DFT-r2SCAN gives Ni2AuBi (F-43m) a volume of the conventional unit cell (16 atoms) of 263.8 Å³.
r2SCAN+rVV10 predicts that Hg3ZnTe2Cl4 (P63mc) has a unit cell volume of 637.6 Å³ and a number of formula units Z of 2.
DFT-r2SCAN predicts that Fe2CuGa (P4/mmm) has a cell volume (4 atoms) of 48.84 Å³.
r2SCAN+rVV10 predicts that WTe4Cl (P-1) has a conventional cell volume of 352.9 Å³ and a number of atoms in the cell of 12.
r2SCAN+D4 gives La2I3Br2 (P21/m) a unit cell volume (14 atoms) of 518.3 Å³.
DFT-r2SCAN gives SrCuZn2Ga (Imm2) a unit cell volume (10 atoms) of 194.2 Å³ and a volume per atom of 19.42 Å³.
DFT-r2SCAN gives LuYMg2Hg4 (P4/mmm) a volume of the conventional unit cell (Z = 1) of 177.4 Å³ and a volume per atom of 22.17 Å³.
HSE06+D3(BJ) predicts that ReMo2S3Se2Te (Cm) has a volume of the unit cell of 327.2 Å³ and a number of formula units Z of 2.